Computed values

crystal; space group; system; method; remark; result
Ga2AgS4; P-42m, No. 111; -; r2SCAN; -; "principal EFG component V_zz at the Ag site -4.42 ×10²¹ V/m²; EFG asymmetry parameter η at the Ag site 0.00; principal EFG component V_zz at the Ga site 1.25 ×10²¹ V/m²; EFG asymmetry parameter η at the Ga site 0.21; Ga quadrupolar coupling magnitude 5.17 MHz; Ga NQR frequency ν_NQR (highest line) 2.60 MHz"
CsBa2Ta3O10; P4/mmm; Cs on Ba's site; r²SCAN with HSE06 band edges; further charges may be stable; "no. of unpaired e⁻ (charge 0) 1; no. of unpaired e⁻ (charge -1) 0.00"
BiSmO3; C2/m, No. 12; -; r2SCAN; -; "minimum Bi–O interatomic distance 2.17 Å; minimum Sm–O interatomic distance 2.36 Å"
PbAg2Rb3Cl9; P-3m1, No. 164; -; r²SCAN+rVV10; -; "bare intraband plasma frequency ħω_p 1.81 eV; lowest of the three principal unscreened plasma energies 1.59 eV; lowest plasmon excitation energy 1.98 eV; transparency window width above the plasmon energy 0.00 eV; −ε_1/ε_2 at 633 nm 0.07; α_s (opaque sample) 74 %"
AlIn2N3; Cmc2_1, No. 36; (0 1 0) surface; r2SCAN; -; surface energy σ 1.72 J m⁻²
Zn2SnSiN4; Pmn21; -; Boltzmann equation in r²SCAN; -; "ratio of coherence conductivity κ_c to total lattice thermal conductivity κ_L at 300 K (BTE with the r2SCAN functional) 0.40 %; anisotropy factor κ_lat(max)/κ_lat(min) at T = 300 K from the BTE with the r2SCAN meta-GGA 1.28; lowest directional κ_L at 300 K (r2SCAN, phonon BTE) 32.26 W/mK; mean relative phonon linewidth at 300 K (BTE, r2SCAN) 0.70 %; Tr(κ_L)/3 (r2SCAN, T = 300 K) 37.91 W/mK"
IrSr; Cmcm, No. 63; -; r2SCAN; -; "shortest Ir–Ir distance 2.39 Å; minimum Sr–Ir interatomic distance 3.06 Å"
KHF2; R-3m, No. 166; -; SevenNet-0 (machine-learned potential); -; frequency of the lowest Γ-point optical mode (negative values denote imaginary frequencies) 121.8 cm-1